First-principles data

| formula | space group | method | remark | magnetic moment [μB per formula unit] |
|---|---|---|---|---|
| AgIn3As2Se2 | P-4m2 | HSE | - | 0.00 |
| SrMn2P2 | #139 | r²SCAN | - | 0.00 |
| ZnNi(CN)4 | #132 | HSEsol | - | 0.00 |
| MoPI | #187 | r²SCAN | another spin order may be lower | 0.96 |
| S2I2 | #41 | r²SCAN | - | 0.00 |
| MgHfF6 | Fm-3m | r²SCAN | - | 0.00 |
| FeSe | #194 | PBEsol+SOC | other calculations of this phase find no net moment | 2.08 |
| Sc2Al | #194 | optB88-vdW | - | 0.00 |
| BiTi2O2 | I4/mmm | r²SCAN | - | 0.00 |
| SrSi6N8 | #44 | GGA-PBE | - | 0.00 |
| LuNi4Al8 | #139 | r²SCAN | - | 0.00 |
| CuCd2MnS4 | #121 | r²SCAN | - | 4.0 |
| TaOsSb | F-43m | r²SCAN | - | 0.00 |
| Co5MoSi4 | P4/mmm | r²SCAN | another spin order may be lower | 4.20 |
| Lu3H2O3F | #105 | r2SCAN+rVV10 | - | 0.00 |
| Na2TlNpS4 | P2/m | r²SCAN | - | 0.00 |